HfAuIn (F-43m), ε_biax = -1% in the (001) plane by MS0 → strain energy 2.760 meV atom⁻¹, average in-plane normal stress (+ tensile, − compressive) -1.986 GPa
Zn2SiO5 (Imm2) by r2SCAN → mean Bader basin volume V_Bader of Zn 11.1 Å^3, mean Bader basin volume V_Bader of Si 2.8 Å^3, mean Bader basin volume V_Bader of O 15.5 Å^3
Rb2Pt3Te4 (Fmmm) by r2SCAN+rVV10 → hole effective mass along the b axis 0.34 m0, hole effective mass along the c axis 0.42 m0, mh* (∥ a) 3.2 m0
Hf2SiGeO8 (C222) by RS-DDH → calculated energy band gap 6.2 eV
Lu6WO12 (R-3) by PBEsol → calculated direct gap Eg,dir 2.709 eV
C18H16FNO2 (P2_1) by r2SCAN+rVV10 → C 2p PDOS per atom integrated over occupied states 2.8, carbon 2p band centre (filled states only, valence band top at zero) -4.75 eV, H 1s PDOS per atom integrated over occupied states 0.6, hydrogen 1s band centre (filled states only, valence band top at zero) -5.92 eV, O 2p PDOS per atom integrated over occupied states 4.7, oxygen 2p band centre (filled states only, valence band top at zero) -2.88 eV
Zn2SnTe4 (P-42m), hole transport by HSE06 + SOC → maximum S²σ/τ at 300 K for abs(S) ≥ 100 μV/K 4.2 ×10¹⁰ W/(m K² s), maximum S²σ/τ at 600 K for abs(S) ≥ 100 μV/K 20 ×10¹⁰ W/(m K² s)
Cs2NaInH6 (Fm-3m) by PBEsol → V/N 17 A^3/atom